Simulation summary

In2Zn (I4/mcm, tetragonal) by HSE06 => frequency of the lowest Γ-point optical mode (negative values denote imaginary frequencies) 51.37 cm-1
Co12Ta2P7 (P-6, hexagonal) by r2SCAN => E_f -0.6 eV atom⁻¹
ZnCuPt2Sc4 (R-3m, rhombohedral) by r2SCAN => electronic density of states near the Fermi level (within about 0.2 eV) 0.552 states/eV per atom
CrNiIr6 (P4/mmm) by r2SCAN => avg. Im ε_inter for λ from 800 to 2500 nm 67
BeYKF6 (P2_1/m, monoclinic) by r2SCAN => average on-site IFC (K) 33 N/m, average on-site IFC (Y) 282 N/m, average on-site IFC (Be) 304 N/m, average on-site IFC (F) 128 N/m
RhZnY2O6 (P2_1/c, monoclinic) by r2SCAN => dE_g/dP -5.1 meV/GPa, theoretical band-gap deformation potential dE_g/d ln V 0.92 eV, theoretical volume deformation potential of the minimum direct band gap 0.91 eV, logarithmic derivative of the magnetic moment with respect to volume 0.47, B 181 GPa
KMg4SbBi2 (P4/mmm), +2.4% uniaxial strain along [001], other dimensions held by LAK => theoretical bandgap energy 1.0 eV
Zn4AuSr5 (P4/mmm, tetragonal) by r2SCAN => E_f -0.3 eV atom⁻¹
InBiSe2 (R3m, rhombohedral) by r2SCAN => square root of the 1D mean-square displacement of Se at 0 K 4.9 pm, square root of the 1D mean-square displacement of Se at room temperature 13.1 pm, square root of the 1D mean-square displacement of In at 0 K 5.4 pm, square root of the 1D mean-square displacement of In at room temperature 17.0 pm, square root of the 1D mean-square displacement of Bi at 0 K 3.9 pm, square root of the 1D mean-square displacement of Bi at room temperature 12.8 pm
Mg2As (I4/mmm) by r2SCAN => visible light transmittance of a 10 nm film 19 %, spectral extent of optical hyperbolicity 0.07 eV, avg. Im ε_inter for λ from 800 to 2500 nm 1.2
Pt3Si2 (Cmcm, orthorhombic) by r2SCAN => D(EF) 0.30 per eV per atom
SnPtLa2 (Amm2, orthorhombic) by r2SCAN => ratio of absorption cross-section to particle volume for a small sphere suspended in water at wavelengths of 400 to 700 nm 18 μm²/μm³, ratio of absorption cross-section to particle volume for a small sphere suspended in water at wavelengths of 700 to 1350 nm 5.0 μm²/μm³
BiPtSr (P-6m2, hexagonal) by r2SCAN+rVV10 => λ_dip (reflectance) 640 nm, reflectance at the dip 32 %
In3Cu3NbTa (P4mm, tetragonal) by r2SCAN+SOC => E_f 0.2 eV atom⁻¹
SnAlTe3 (P-31m, trigonal), -2% equibiaxial strain in (0001) by LDA => frequency of the lowest Γ-point optical mode (negative values denote imaginary frequencies) 28.64 cm-1
NaTa3O8 (Ibam) by r2SCAN => pressure coefficient of the highest-frequency mode 5.4 cm-1/GPa, Grüneisen parameter of the highest-frequency mode 1.32, elastic bulk modulus 213 GPa